DFT results

When a random mixed crystal of Sc1.25Mn3.75Ge3 in P6_3/mcm is calculated with r2SCAN, the mean sizes of spin moments in atomic spheres (Mn) is 3.57 μB, the mean sizes of spin moments in atomic spheres (Sc) is 0.14 μB and the mean sizes of spin moments in atomic spheres (Ge) is 0.13 μB.

We ran r²SCAN+rVV10 on a random mixed crystal of (Bi0.625Cr0.375)2Te3 in R-3m and found that its mean sizes of spin moments in atomic spheres (Cr) is 3.28 μB and its mean sizes of spin moments in atomic spheres (Te) is 0.10 μB.

We ran r²SCAN+U on a random mixed crystal of LaV0.25Pd0.75O3 in P2_1/c (remark: The cell didn't keep the structure that is given, since it was strained by 6%, so its values are those of a distorted form) and found that its mean sizes of spin moments in atomic spheres (Pd) is 0.14 μB and its mean sizes of spin moments in atomic spheres (V) is 0.52 μB.

When a random mixed crystal of Cu0.75Ag0.25CrSe2 in R3m is calculated with r2SCAN, the mean sizes of spin moments in atomic spheres (Cr) is 2.94 μB and the mean sizes of spin moments in atomic spheres (Se) is 0.08 μB.

We ran r2SCAN on a random mixed crystal of Gd0.375Bi0.625VO4 in I4_1/amd and found that its mean sizes of spin moments in atomic spheres (Gd) is 6.88 μB.

We ran r2SCAN on a random mixed crystal of MnCrB in I4/mcm and found that its mean sizes of spin moments in atomic spheres (Mn) is 1.89 μB and its mean sizes of spin moments in atomic spheres (Cr) is 1.05 μB.